## SrZn3Al4 in P4/mmm
DFT (r2SCAN) results
energy above hull: 22 meV/atom
cohesive energy: 2.78 eV/atom
states at Fermi level: 0.25 per eV per atom
unenhanced Sommerfeld coefficient: 4.80 mJ/(mol K²)
density: 4.23 g/cm³

## Sr2PtCuP2 in P-6m2
DFT (r2SCAN) results
energy above hull: 8 meV/atom
cohesive energy: 4.42 eV/atom
states at Fermi level: 0.25 per eV per atom
unenhanced Sommerfeld coefficient: 3.60 mJ/(mol K²)
density: 6.41 g/cm³
formation energy with spin-orbit coupling: -1.091 eV/atom

## Y2Fe6Co6P7 in P-6
DFT (r2SCAN) results
energy above hull: 22 meV/atom
cohesive energy: 4.87 eV/atom
states at Fermi level: 0.39 per eV per atom
unenhanced Sommerfeld coefficient: 19.3 mJ/(mol K²)
density: 7.14 g/cm³

## C2 Fe1 La1 in P41
DFT (r2SCAN) results
energy above hull: 42 meV/atom
cohesive energy: 6.16 eV/atom
states at Fermi level: 0.04 per eV per atom
unenhanced Sommerfeld coefficient: 0.40 mJ/(mol K²)
density: 6.50 g/cm³

## Ga2 In5 Y4 in P2/m
DFT (r2SCAN) results
energy above hull: 68 meV/atom
cohesive energy: 3.70 eV/atom
states at Fermi level: 0.51 per eV per atom
unenhanced Sommerfeld coefficient: 13.1 mJ/(mol K²)
density: 6.51 g/cm³

## Sc3CuN in Imma
DFT (r2SCAN) results
energy above hull: 1 meV/atom
cohesive energy: 5.15 eV/atom
states at Fermi level: 0.70 per eV per atom
unenhanced Sommerfeld coefficient: 8.25 mJ/(mol K²)
density: 4.34 g/cm³

## Cu1 Ni1 Sn2 in Pmma
DFT (r2SCAN) results
energy above hull: 97 meV/atom
cohesive energy: 3.79 eV/atom
states at Fermi level: 0.43 per eV per atom
unenhanced Sommerfeld coefficient: 4.04 mJ/(mol K²)
density: 8.23 g/cm³
formation energy with spin-orbit coupling: -0.019 eV/atom

## Ni1 Rh3 Zn6 in P21/m
DFT (r2SCAN) results
energy above hull: 35 meV/atom
cohesive energy: 3.35 eV/atom
states at Fermi level: 0.30 per eV per atom
unenhanced Sommerfeld coefficient: 7.0 mJ/(mol K²)
density: 9.67 g/cm³

## Er2 Ni3 Si5 in Ibam
DFT (r2SCAN) results
energy above hull: 0.0 meV/atom
states at Fermi level: 0.24 per eV per atom
unenhanced Sommerfeld coefficient: 5.7 mJ/(mol K²)
density: 7.41 g/cm³

## MgGa4Al3 in Pmma
DFT (r2SCAN) results
energy above hull: 115 meV/atom
cohesive energy: 2.93 eV/atom
states at Fermi level: 0.35 per eV per atom
unenhanced Sommerfeld coefficient: 6.56 mJ/(mol K²)
density: 4.67 g/cm³

## B1 Bi1 Hf2 in P63/mmc
DFT (r2SCAN) results
energy above hull: 0.0 meV/atom
cohesive energy: 5.86 eV/atom
states at Fermi level: 0.47 per eV per atom
unenhanced Sommerfeld coefficient: 4.44 mJ/(mol K²)
density: 12.47 g/cm³
formation energy with spin-orbit coupling: -0.556 eV/atom

## HfTaMo in I4mm
DFT (r2SCAN) results
energy above hull: 79 meV/atom
cohesive energy: 6.70 eV/atom
states at Fermi level: 1.23 per eV per atom
unenhanced Sommerfeld coefficient: 8.67 mJ/(mol K²)
density: 13.74 g/cm³
formation energy with spin-orbit coupling: -0.059 eV/atom

## Y2IrGa2 in C2/m
DFT (r2SCAN) results
energy above hull: 12 meV/atom
cohesive energy: 5.07 eV/atom
states at Fermi level: 0.48 per eV per atom
unenhanced Sommerfeld coefficient: 5.70 mJ/(mol K²)
density: 8.02 g/cm³
formation energy with spin-orbit coupling: -0.860 eV/atom

## Ca4 Mg1 in I4/m
DFT (r2SCAN) results
energy above hull: 25 meV/atom
cohesive energy: 2.02 eV/atom
states at Fermi level: 1.02 per eV per atom
unenhanced Sommerfeld coefficient: 12.05 mJ/(mol K²)
density: 1.58 g/cm³

## Au1 Ba6 Zn2 in C2/m
DFT (r2SCAN) results
energy above hull: 54 meV/atom
cohesive energy: 2.30 eV/atom
states at Fermi level: 0.87 per eV per atom
unenhanced Sommerfeld coefficient: 18.36 mJ/(mol K²)
density: 4.79 g/cm³
formation energy with spin-orbit coupling: -0.232 eV/atom

## Fe1 Pd15 Sn4 in P4/mmm
DFT (r2SCAN) results
energy above hull: 11 meV/atom
cohesive energy: 4.38 eV/atom
states at Fermi level: 0.39 per eV per atom
unenhanced Sommerfeld coefficient: 18.4 mJ/(mol K²)
density: 11.25 g/cm³
formation energy with spin-orbit coupling: -0.416 eV/atom